Simulation summary

Compound	Space group	Functional	Result
Ca₂HfP₂Se	P-3m1	rev-vdW-DF2	unit-cell volume 132.3 Å³; number of atoms in the cell 6; volume per atom 22.05 Å³
Sr3P2	P-3m1	r2SCANh	volume of the unit cell (5 atoms) 157.9 Å³; volume per atom 31.58 Å³